DFT results

Compound  Space group  Theory  Result
AuCs$_2$Br$_4$  P4/mmm  r²SCAN+rVV10  mean atoms-in-molecules (AIM) charge on Cs 0.85 e; mean atoms-in-molecules (AIM) charge on Au 0.41 e; mean atoms-in-molecules (AIM) charge on Br -0.53 e
Mg$_2$GeS$_4$  Pnma  r²SCAN  mean atoms-in-molecules (AIM) charge on Mg 1.71 e; mean atoms-in-molecules (AIM) charge on Ge 1.45 e; mean atoms-in-molecules (AIM) charge on S -1.22 e
Sn$_2$PtPd$_3$La$_2$  P3m1  r²SCAN  mean atoms-in-molecules (AIM) charge on La 1.61 e; mean atoms-in-molecules (AIM) charge on Pd -0.78 e; mean atoms-in-molecules (AIM) charge on Pt -1.27 e; mean atoms-in-molecules (AIM) charge on Sn 0.19 e
C3H7BaN3O3S3  P21/c  r²SCAN+rVV10  mean atoms-in-molecules (AIM) charge on Ba 1.65 e; mean atoms-in-molecules (AIM) charge on C 0.82 e; mean atoms-in-molecules (AIM) charge on O -1.25 e; mean atoms-in-molecules (AIM) charge on N -1.29 e; mean atoms-in-molecules (AIM) charge on H 0.58 e; mean atoms-in-molecules (AIM) charge on S -0.18 e